First-principles data

1. La<sub>2</sub>Pd<sub>3</sub>PtSb<sub>4</sub> (P-4m2, no. 115): r²SCAN average interband dielectric loss factor ε″ over the 800–2500 nm band 31
2. Fe<sub>5</sub>ScTi<sub>4</sub> (P4/mmm, no. 123): r²SCAN average interband dielectric loss factor ε″ over the 800–2500 nm band 13
3. Pt<sub>6</sub>RhW<sub>2</sub> (C2/m, no. 12): r²SCAN average interband dielectric loss factor ε″ over the 800–2500 nm band 69
4. Ga<sub>5</sub>Ge<sub>3</sub>Sr<sub>2</sub> (P-4m2, no. 115): r²SCAN average interband dielectric loss factor ε″ over the 800–2500 nm band 30
5. C<sub>5</sub>Ni<sub>2</sub>Y<sub>4</sub> (Pmm2, no. 25): r²SCAN average interband dielectric loss factor ε″ over the 800–2500 nm band 11
6. Sc3IrGe3 (Cmcm): r²SCAN average interband dielectric loss factor ε″ over the 800–2500 nm band 27
7. monoclinic scandium magnesium hafnium phosphide Sc2MgHfP4 (#10): r²SCAN average interband dielectric loss factor ε″ over the 800–2500 nm band 9.5
8. YTiAs (P4/nmm): r²SCAN average interband dielectric loss factor ε″ over the 800–2500 nm band 22
9. Bi<sub>2</sub>Hf<sub>6</sub>Ni (P-62m, no. 189): r²SCAN average interband dielectric loss factor ε″ over the 800–2500 nm band 29
10. In<sub>3</sub>MgSn<sub>3</sub> (R-3, no. 148): r²SCAN average interband dielectric loss factor ε″ over the 800–2500 nm band 107
11. Ni2Ru2Ir (P21/m): r²SCAN average interband dielectric loss factor ε″ over the 800–2500 nm band 92
12. BCo<sub>2</sub>FeHf (P4/mmm, no. 123): r²SCAN average interband dielectric loss factor ε″ over the 800–2500 nm band 20